Calculated properties

HSE12 predicts that MgAu4CuAl2 (10-10) [R-3m] (thickness t = 6.4 Å) (remark: doubtful: it includes the strain energy of another functional's geometry) has a surface energy of 1.05 J/m².
r2SCAN predicts that a dilute Cu solute in Ta4AlC3 [P63/mmc] (remark: it replaces Al) has a heat of solution at saturation of 0.53 eV and a change of volume of -2.1 Å³ per solute atom.
PET-OMat-S (machine-learned potential) gives K2Na2OSe [P4mm] (+1.6% biaxial strain in the (100) plane) a volume of 24.1 Å³ per atom.
r2SCAN predicts that Fe2Pt [P63/mmc] has a states at Fermi level with spin-orbit coupling of 0.58 per eV per atom and a cohesive energy with spin-orbit coupling of 4.91 eV/atom.
r2SCAN gives Sr2Cu2Al [R-3m] ((0001) biaxial strain, ε = -1.2%) a density of states within about 0.2 eV of the Fermi level of 0.644 states/eV per atom and a mean in-plane stress, positive in tension of -1.467 GPa.
r2SCAN+U gives Tl2Mn(SeO4)2·6H2O [P21/c] a magnetisation of 0.16 T.
r2SCAN+rVV10 predicts that bismuth sulfide [P63mc] has a barrier to sliding of 1.90 meV/Å² and a barrier to sliding, at the harder gap if there are two of 1.90 meV/Å².
r2SCAN gives Ti2O(PO4)2·2H2O [P-1] an electronic permittivity of 3.37, an ionic permittivity of 8.23, a refractive index of 1.83, a birefringence of 0.060, a reflectance below the gap of 0.087 and an electronic polarisability of 22.1 Å³ per formula unit.